InPdBa3 [C2/m]
functional: r²SCAN
theoretical VBM–CBM gap: 0.0 eV

AgSr2LiSb2 [P-6m2]
functional: PBEsol
softest optical mode frequency at q = 0 (negative if unstable): 29.95 cm⁻¹

Li3MgCO7P [P21]
functional: r²SCAN
electron mass parallel to the a-axis: 1.2 m0
c-axis electron effective mass: 1.6 m0
conduction-band effective mass along b: 4.0 m0

MnFe2Rh [I-4m2]
functional: r²SCAN
interband contribution to ε2 at 3 eV: 19
interband contribution to ε2 at 5 eV: 7.1

YSb3Te6 [R-3m]
functional: r2SCAN+rVV10
bulk modulus B: 29 GPa

TcCl2F2 [Immm]
functional: r2SCAN+rVV10
net magnetic moment μ: 0.0 μB/atom

AgCuPt2Mn4 [C222], +1% biaxial strain in the (001) plane
functional: PET-OMat-S (machine-learned potential)
E_strain: 2.063 meV per atom
average in-plane normal stress (+ tensile, − compressive): 2.236 GPa

TaMnGe [P-62m]
functional: r²SCAN
density: 11.40 g cm⁻³
formation energy with respect to competing phases: -35 meV per atom
cohesive energy of the solid: 5.36 eV/atom
Fermi-level density of states: 0.40 per eV per atom

Pb2Ti4O9F2 [C2/m]
functional: r²SCAN
linear pressure coefficient of Eg: 1.7 meV/GPa
theoretical band gap volume deformation potential: -0.22 eV
theoretical change in the smallest direct energy gap per unit volumetric strain: -1.26 eV
K: 124 GPa

Li2CaNpS4 [I-4m2]
functional: r2SCAN shifted to the HSE06 gap
long-wavelength refractive index: 2.34
ε_inf: 5.49
RI at 589 nm: 2.53
birefringence in the long-wavelength limit: 0.059
optical anisotropy Δn (589 nm): 0.072
E_onset (direct absorption, α = 1/μm): 2.41 eV

NiTmSi2 [Cmcm]
functional: r²SCAN
dNN(Ni–Si): 2.23 Å
dNN(Tm–Si): 2.96 Å

RbH2PO4·H2O [P21/c]
functional: r²SCAN
average volume of rubidium atoms by Bader partitioning: 26.5 Å3
average volume of hydrogen atoms by Bader partitioning: 1.7 Å3
average volume of phosphorus atoms by Bader partitioning: 2.9 Å3
average volume of oxygen atoms by Bader partitioning: 18.0 Å3

In4Au4Ba [P42/nmc]
functional: r²SCAN
absorption cross section per unit volume of a small sphere in water from 400 to 700 nm: 17 μm²/μm³
absorption cross section per unit volume of a small sphere in water from 700 to 1350 nm: 4.2 μm²/μm³

P4/nmm CaHI(001) on Pnma SrHfO3(010)
functional: r2SCAN+rVV10
interface separation energy: 0.40 J/m²
minimum interfacial distance: 3.27 Å
interface dipole: -0.69 eV

VCa2O3 [Immm], at 300 K
functional: r2SCAN+U
lattice thermal conductivity κL: 24 W/m-K
lattice thermal conductivity without isotope scattering: 25 W/m-K
κL at 100 nm grain size: 12 W/m-K
phonon thermal diffusivity: 8.8 mm²/s
volumetric heat capacity at constant volume: 2.75 MJ/(m³ K)
anharmonic phonon linewidth as a percentage of phonon frequency (weighted by heat capacity): 1.0

ScAsO4 [Cmmm], temperature: 300, mass of: As, mass: 121.8
functional: Boltzmann equation in r2SCAN, with As's mass set to 121.8
directionally averaged κL at 300 K from the r2SCAN phonon BTE with one element's mass altered: 19.52 W/m-K
r2SCAN Boltzmann-transport lattice thermal conductivity κl along the best-conducting direction at 300 K after mass substitution on one element: 28.48 W/m-K
smallest principal component of the lattice thermal conductivity tensor at 300 K from the Boltzmann transport equation with r²SCAN and a modified mass for one element: 11.18 W/m-K
lattice thermal conductivity anisotropy κ_max/κ_min at 300 K with one element's mass changed (BTE, r2SCAN): 2.55
isotopically pure average lattice thermal conductivity at 300 K (r2SCAN, BTE, one element's mass changed): 19.53 W/m-K
average frequency-normalised phonon broadening at 300 K from Boltzmann transport in r2SCAN with a modified mass for one element: 1.98 %

TlHTe [P-1]
functional: r2SCAN+D3(BJ)
theoretical VBM–CBM gap: 0.5 eV

rocksalt ScC, spin-orbit: if heavy
functional: phonons alone in r2SCAN, at 300 K
phonon-limited electrical resistivity at 300 K (r2SCAN, including any spin-orbit correction): 11.18 μΩ·cm
electronic mean free path ℓ at T = 300 K from r²SCAN, with any spin–orbit coupling correction included: 5.9 nm

WYbEu2O6 [C2/m]
functional: r2SCAN+U
Eu local moment: 6.58 μB
Yb local moment: -0.58 μB
W local moment: 0.48 μB

CuScSi2 [Cmcm]
functional: r²SCAN
wavelength at the reflectance minimum: 630 nm
dip reflectivity R_dip: 54 %

zinc-blende GaP [F-43m], Si on P's site, in the growth that favours it most
functional: r2SCAN with HSE06 band edges
formation energy ΔEf with the Fermi level at the center of the bandgap: 0.43 eV

LiGeTaO5 [P21/c]
functional: r²SCAN
static dielectric constant: 18

ordered Si0.5Sn0.5 [P-6m2], at 0.5 GPa
functional: HSE06
cell volume per atom: 27 Å³/atom

MoCdSrBaO6 [R-3], (0001) facet, against: GaAs
functional: HSE06, as a correction to r2SCAN+rVV10
remark: about 1.2 eV more on a face of like energy
surface ionization energy (HSE06): 5.64 eV
surface EA (HSE06): 1.87 eV

Sn4SSe3 [Pmmm]
functional: HSE06
enthalpy of formation: -0.4 eV/atom

NaSrMnBr5 [C2/c]
functional: r2SCAN+U+rVV10
cell volume per atom: 34 Å³/atom

LiAuF4 [C2/c]
functional: r²SCAN
electron mass in a direction 15° away from the perpendicular to the b–c plane: 2.0 m0
conduction-band effective mass along b: 6.6 m0
me* (15° from [001]): 7.1 m0

FeB-type HfSi
functional: AM05
N(E) within ~0.4 eV of EF: 0.282 states/eV per atom

rubidium chloride (110)/Na5NpO6(010) stack
functional: r2SCAN+rVV10
interface separation energy: 0.408 J/m²
minimum interfacial distance: 2.78 Å
interface dipole: 0.312 eV

Al2ZnCu4Sc [P4/mmm], on the lattice of TiCu4ZnAl2
functional: SG4
N(E) within ~0.2 eV of EF: 0.369 states/eV per atom

AgCu4La [F-43m]
functional: r²SCAN
electron occupation of the 5d subshell per lanthanum atom: 2.9
occupied La 5d band centre relative to EF: -2.63 eV
electron occupation of the 4f subshell per lanthanum atom: 0.2
occupied La 4f band centre relative to EF: -2.42 eV
electron occupation of the 3d subshell per copper atom: 9.7
occupied Cu 3d band centre relative to EF: -3.01 eV

VHfRu2N4 [R3m]
functional: PET-OMat-S (machine-learned potential)
softest optical mode frequency at q = 0 (negative if unstable): 54.57 cm⁻¹